Formula; Space group; Method; net spin moment [μB/atom]
SrCaAu2As2; Pnnm; r2SCAN+rVV10; 0.00